crystal & space group & system & method & result \\
\hline
cubic aluminum arsenide & - & aluminum antisite on the arsenic site (AlAs), at the chemical potential limit most favorable to the defect & r2SCAN with HSE06 band edges & formation energy with Fermi level in mid gap 3.10 eV \\
ordered Hf0.5Zr0.5Zn2 & - & (100) slab, ~8 Å thick ({11-20} of the parent hexagonal lattice), outermost Zn replaced by Hg & vdW-DF3-opt2 & work function 5.1 eV \\
Zn8Mg3La3 & Immm, #71 & - & r2SCAN & mean Bader basin volume (La) 24.0 Å³; mean Bader basin volume (Mg) 10.5 Å³; mean Bader basin volume (Zn) 23.3 Å³ \\
In3Pt4La2 & Cmce, #64 & - & r2SCAN & theoretical band gap 0.0 eV \\